formula, space group, functional, remark, result
K2ZnPo2, Ibam, r2SCAN shifted to the HSE06 gap + spin-orbit coupling, -, calculated onset above band gap 0.12 eV; onset of direct absorption at 10 per μm 2.26 eV; direct absorption at 589 nm 6.0 per μm; efficiency of an ideal solar cell 0.5 μm thick by direct absorption 30.4 %
BaAgBiSe3, P21/m, r2SCAN+rVV10 shifted to the HSE06 gap, -, calculated onset above band gap 0.64 eV; onset of direct absorption at 10 per μm 2.75 eV; direct absorption at 589 nm 0.84 per μm; efficiency of an ideal solar cell 0.5 μm thick by direct absorption 16.5 %
Cu2Mg3(PO4)3, C2/c, r2SCAN shifted to the HSE06 gap, -, calculated onset above band gap 0.01 eV; onset of direct absorption at 10 per μm 5.57 eV; direct absorption at 589 nm 0.00 per μm; efficiency of an ideal solar cell 0.5 μm thick by direct absorption 8.1 %
Rb2SmHoTe4, P2/m, r2SCAN+rVV10 shifted to the HSE06 gap, 4f levels left out, calculated onset above band gap 0.84 eV; onset of direct absorption at 10 per μm 2.85 eV; direct absorption at 589 nm 0.060 per μm; efficiency of an ideal solar cell 0.5 μm thick by direct absorption 7.4 %
NaBi2PaS6, R3, r2SCAN shifted to the HSE06 gap + spin-orbit coupling, -, calculated onset above band gap 0.04 eV; onset of direct absorption at 10 per μm 2.40 eV; direct absorption at 589 nm 3.0 per μm; efficiency of an ideal solar cell 0.5 μm thick by direct absorption 23.0 %
Ca3GaN3, Cmcm, r2SCAN shifted to the HSE06 gap, -, calculated onset above band gap 0.07 eV; onset of direct absorption at 10 per μm 2.39 eV; direct absorption at 589 nm 3.4 per μm; efficiency of an ideal solar cell 0.5 μm thick by direct absorption 29.1 %
BaRu(BO3)2, R-3c, r2SCAN shifted to the HSE06 gap, -, calculated onset above band gap 0.18 eV; onset of direct absorption at 10 per μm 2.10 eV; efficiency of an ideal solar cell 0.5 μm thick by direct absorption 14.5 %
BaP3, C2/m, r2SCAN+rVV10 shifted to the HSE06 gap, -, calculated onset above band gap 0.47 eV; onset of direct absorption at 10 per μm 2.26 eV; direct absorption at 589 nm 5.5 per μm; efficiency of an ideal solar cell 0.5 μm thick by direct absorption 22.5 %
Ca2CoAlO5, P1, r2SCAN+U shifted to the HSE06 gap, -, calculated onset above band gap 0.12 eV; onset of direct absorption at 10 per μm 2.33 eV; direct absorption at 589 nm 2.1 per μm; efficiency of an ideal solar cell 0.5 μm thick by direct absorption 19.3 %
Mn2Ga2Se5, P-3m1, r2SCAN+rVV10 shifted to the HSE06 gap, -, calculated onset above band gap 0.90 eV; onset of direct absorption at 10 per μm 2.60 eV; direct absorption at 589 nm 3.0 per μm; efficiency of an ideal solar cell 0.5 μm thick by direct absorption 10.7 %
Na2Pb3PuSe6, C2/m, r2SCAN+rVV10 shifted to the HSE06 gap, -, calculated onset above band gap 0.24 eV; onset of direct absorption at 10 per μm 1.55 eV; direct absorption at 589 nm 11 per μm; efficiency of an ideal solar cell 0.5 μm thick by direct absorption 22.4 %
Ti2ON2, P1, r2SCAN shifted to the HSE06 gap, -, calculated onset above band gap 0.47 eV; onset of direct absorption at 10 per μm 2.96 eV; direct absorption at 589 nm 0.084 per μm; efficiency of an ideal solar cell 0.5 μm thick by direct absorption 12.1 %
FrFe2Cl6, C2, r2SCAN+U+rVV10 shifted to the HSE06 gap, -, calculated onset above band gap 0.86 eV; onset of direct absorption at 10 per μm 3.48 eV; direct absorption at 589 nm 0.17 per μm; efficiency of an ideal solar cell 0.5 μm thick by direct absorption 8.9 %
Ba2HgS3, Pnma, r2SCAN+rVV10 shifted to the HSE06 gap, -, calculated onset above band gap 0.07 eV; onset of direct absorption at 10 per μm 3.00 eV; direct absorption at 589 nm 0.00 per μm; efficiency of an ideal solar cell 0.5 μm thick by direct absorption 13.5 %
LiPuSbS4, Imma, r2SCAN+rVV10 shifted to the HSE06 gap, -, calculated onset above band gap 0.22 eV; onset of direct absorption at 10 per μm 1.39 eV; direct absorption at 589 nm 4.6 per μm; efficiency of an ideal solar cell 0.5 μm thick by direct absorption 22.8 %
NbP4S10Cl5, P-1, r2SCAN+rVV10 shifted to the HSE06 gap, -, calculated onset above band gap 0.07 eV; onset of direct absorption at 10 per μm 3.60 eV; direct absorption at 589 nm 0.98 per μm; efficiency of an ideal solar cell 0.5 μm thick by direct absorption 18.8 %
Ni2Mn3Fe(PO4)6, P1, r2SCAN+U shifted to the HSE06 gap, -, calculated onset above band gap 0.12 eV; onset of direct absorption at 10 per μm 2.58 eV; direct absorption at 589 nm 0.00 per μm; efficiency of an ideal solar cell 0.5 μm thick by direct absorption 16.7 %
RbZn4As3, P4/mmm, r2SCAN shifted to the HSE06 gap, -, calculated onset above band gap 1.04 eV; onset of direct absorption at 10 per μm 2.78 eV; direct absorption at 589 nm 4.3 per μm; efficiency of an ideal solar cell 0.5 μm thick by direct absorption 11.2 %
2H-molybdenum sulfoselenide, -, r2SCAN+rVV10 shifted to the HSE06 gap, -, calculated onset above band gap 0.60 eV; onset of direct absorption at 10 per μm 2.08 eV; efficiency of an ideal solar cell 0.5 μm thick by direct absorption 14.8 %
MnPuO4(OH)2, Cm, r2SCAN shifted to the HSE06 gap, -, calculated onset above band gap 0.16 eV; onset of direct absorption at 10 per μm 2.64 eV; direct absorption at 589 nm 4.2 per μm; efficiency of an ideal solar cell 0.5 μm thick by direct absorption 21.8 %
Na2Tl2OsO6, C2/m, r2SCAN shifted to the HSE06 gap + spin-orbit coupling, -, calculated onset above band gap 0.14 eV; onset of direct absorption at 10 per μm 0.79 eV; efficiency of an ideal solar cell 0.5 μm thick by direct absorption 2.4 %
Sm10S19, P42/n, r2SCAN shifted to the HSE06 gap, 4f levels left out, calculated onset above band gap 1.16 eV; onset of direct absorption at 10 per μm 2.68 eV; direct absorption at 589 nm 0.21 per μm; efficiency of an ideal solar cell 0.5 μm thick by direct absorption 8.2 %
AgCuZrSe3, P21/m, r2SCAN shifted to the HSE06 gap, -, calculated onset above band gap 0.46 eV; onset of direct absorption at 10 per μm 2.09 eV; direct absorption at 589 nm 10 per μm; efficiency of an ideal solar cell 0.5 μm thick by direct absorption 20.4 %
HgGaSeBr, P3m1, r2SCAN+rVV10 shifted to the HSE06 gap, -, calculated onset above band gap 0.84 eV; onset of direct absorption at 10 per μm 2.78 eV; direct absorption at 589 nm 0.00 per μm; efficiency of an ideal solar cell 0.5 μm thick by direct absorption 8.5 %
KCuOsCl6, C2, r2SCAN+rVV10 shifted to the HSE06 gap, -, calculated onset above band gap 0.08 eV; onset of direct absorption at 10 per μm 1.07 eV; efficiency of an ideal solar cell 0.5 μm thick by direct absorption 22.4 %
MgBi, P212121, r2SCAN+rVV10 shifted to the HSE06 gap, -, calculated onset above band gap 0.13 eV; onset of direct absorption at 10 per μm 1.03 eV; direct absorption at 589 nm 55 per μm; efficiency of an ideal solar cell 0.5 μm thick by direct absorption 5.8 %
Ba2ZnAs2, Ibam, r2SCAN+rVV10 shifted to the HSE06 gap, -, calculated onset above band gap 0.23 eV; onset of direct absorption at 10 per μm 2.18 eV; direct absorption at 589 nm 8.1 per μm; efficiency of an ideal solar cell 0.5 μm thick by direct absorption 26.4 %
Ba4PCl5, Immm, r2SCAN+rVV10 shifted to the HSE06 gap, -, calculated onset above band gap 0.06 eV; onset of direct absorption at 10 per μm 3.11 eV; direct absorption at 589 nm 0.00 per μm; efficiency of an ideal solar cell 0.5 μm thick by direct absorption 14.0 %
CuCoSiS4, Imma, r2SCAN shifted to the HSE06 gap, -, calculated onset above band gap 0.25 eV; onset of direct absorption at 10 per μm 1.97 eV; direct absorption at 589 nm 19 per μm; efficiency of an ideal solar cell 0.5 μm thick by direct absorption 24.9 %
LaSb3Se6, P21/m, r2SCAN+rVV10 shifted to the HSE06 gap, -, calculated onset above band gap 0.35 eV; onset of direct absorption at 10 per μm 2.05 eV; direct absorption at 589 nm 12 per μm; efficiency of an ideal solar cell 0.5 μm thick by direct absorption 23.4 %
Os2OBr8, C2/m, r2SCAN+rVV10 shifted to the HSE06 gap, -, calculated onset above band gap 0.14 eV; onset of direct absorption at 10 per μm 1.42 eV; direct absorption at 589 nm 36 per μm; efficiency of an ideal solar cell 0.5 μm thick by direct absorption 28.1 %
CsRu(AsO4)2, P-3, r2SCAN shifted to the HSE06 gap, -, calculated onset above band gap 0.20 eV; onset of direct absorption at 10 per μm 2.94 eV; direct absorption at 589 nm 0.00 per μm; efficiency of an ideal solar cell 0.5 μm thick by direct absorption 12.9 %